Crystal & Space group & Functional & Result \\
\hline
LaAl2Si2 & #164 & DFT-r2SCAN & unit cell volume (5 atoms) 108.9 Å³; volume per atom 21.79 Å³ \\
SrAgSi3 & I4mm & DFT-PBEsol & unit-cell volume 192.2 Å³; number of atoms in the cell 10; volume per atom 19.22 Å³ \\
In6AlSb7 & #146 & HISS & cell volume V (hexagonal axes, 42 atoms) 1408 Å³ \\
LaGaF6 & #225 & DFT-r2SCAN & unit cell volume 601.7 Å³; number of atoms in the cell 32; volume per atom 18.80 Å³ \\
AgSn & #166 & DFT-PBEsol & cell volume (hexagonal axes) 126.6 Å³; number of atoms in the cell 6; volume per atom 21.09 Å³ \\
NaAlGe & P4/nmm & PET-OMat-S (machine-learned potential) & unit-cell volume (Z = 2) 130.6 Å³ \\
Sr6HfO8 & #225 & DFT-PBEsol & cell volume 1024 Å³; number of formula units Z 4 \\
PtSnTe & #29 & DFT-r2SCAN & volume of the conventional unit cell (Z = 4) 280.6 Å³ \\
boron monophosphide & #166 & DFT-r2SCAN & conventional cell volume (hexagonal axes) 140.6 Å³; number of formula units Z 6 \\
GaInP2 & #156 & DFT-PBEsol & unit cell volume 181.6 Å³; number of formula units Z 2 \\
NbC & P63/mmc & PET-MAD-S 1.6 (machine-learned potential) & unit-cell volume 45.72 Å³; number of atoms in the cell 4; volume per atom 11.43 Å³ \\
hexagonal tungsten monocarbide & - & BLYP & unit-cell volume 21.87 Å³; number of formula units Z 1 \\
CsZnP & #187 & DFT-PBEsol & unit-cell volume 81.39 Å³; number of atoms in the cell 3 \\
Ru2ZnAl3 & #65 & vdW-DF3-opt1 & unit-cell volume 163.6 Å³; number of formula units Z 2 \\
NiSb3 & Im-3 & DFT-r2SCAN & unit cell volume (32 atoms) 775.4 Å³; volume per atom 24.23 Å³ \\
Hf5AgIn4 & #123 & PET-OMat-S (machine-learned potential) & cell volume V 212.4 Å³; number of atoms in the cell 10 \\
ordered Ga0.5Al0.5N & #156 & DFT-PBEsol & cell volume (4 atoms) 43.70 Å³ \\
Ti4C2SSe & #187 & DFT-PBEsol & unit-cell volume (8 atoms) 100.4 Å³ \\
Cs3FeCl2F4 & #123 & DFT-r2SCAN & unit cell volume 236.3 Å³; number of atoms in the cell 10 \\
calcium dioxide & #33 & PET-OMat-S (machine-learned potential) & volume of the unit cell 154.3 Å³; number of atoms in the cell 12 \\
Zr3Fe2Si3 & #63 & DFT-r2SCAN & unit cell volume 511.7 Å³; number of formula units Z 4 \\
Ta3V2Si & #65 & PET-OMat-S (machine-learned potential) & unit cell volume 188.9 Å³; number of formula units Z 2 \\
Si2CGe & #31 & PET-OMAD-S (machine-learned potential) & unit-cell volume (8 atoms) 117.4 Å³ \\
MnNiO2 & #65 & SevenNet-0 (machine-learned potential) & unit-cell volume 167.8 Å³; number of atoms in the cell 16 \\